Simulation summary

PdCo<sub>3</sub> (space group Pm-3m) by DFT-PBEsol => magnetic moment per formula unit 5.51 μB
RbCuO<sub>2</sub> (space group Cmcm) by DFT-r2SCAN => magnetic moment per formula unit 0.00 μB
Cr2CO (space group Cmcm) by DFT-PBEsol (remark: doubtful: the cells may be in different spin or electronic states, so their differences needn't come from the stated change; another spin order may be lower) => magnetic moment per formula unit 2.46 μB
NpRh<sub>2</sub>Ge<sub>2</sub> (space group I4/mmm) by AM05 => magnetic moment per formula unit 4.09 μB
NdCoAsO (space group P4/nmm) by DFT-r2SCAN (remark: 4f moments left out; the magnetic order is undecided) => magnetic moment per formula unit 0.58 μB
CsKIn2F6 (space group Pmn21) by r2SCAN+rVV10 => magnetic moment per formula unit 0.00 μB
K<sub>2</sub>CaAu<sub>3</sub>As<sub>3</sub> (space group P6<sub>3</sub>/mmc) by DFT-r2SCAN (remark: the magnetic order is undecided) => magnetic moment per formula unit 0.37 μB
MgTi<sub>2</sub>NbN<sub>4</sub> (space group Cmmm) by DFT-r2SCAN => magnetic moment per formula unit 0.00 μB
CrIrTe (space group Cmcm) by r2SCAN+rVV10 => magnetic moment per formula unit 0.00 μB
FeIr<sub>3</sub> (space group P4/mmm) by DFT-r2SCAN => magnetic moment per formula unit 0.00 μB
PuNi<sub>2</sub>Ga (space group Pmma) by r2SCAN+rVV10 => magnetic moment per formula unit 0.00 μB
Y<sub>2</sub>FeIr<sub>3</sub> (space group R-3m) by DFT-r2SCAN => magnetic moment per formula unit 0.00 μB
TiNi<sub>2</sub>P<sub>2</sub> (space group P-3m1) by DFT-r2SCAN => magnetic moment per formula unit 0.00 μB
FePd2O6 (space group P-31m) by rVV10 (remark: other calculations of this phase find no net moment) => magnetic moment per formula unit 2.00 μB
Cu<sub>9</sub>Ti<sub>2</sub>O<sub>6</sub>(B<sub>2</sub>O<sub>5</sub>)<sub>2</sub>(BO<sub>3</sub>)<sub>2</sub> (space group P-1) by r2SCAN+U => magnetic moment per formula unit 0.00 μB
CsNaCo<sub>4</sub>As<sub>4</sub> (space group P4/mmm) by DFT-r2SCAN => magnetic moment per formula unit 0.00 μB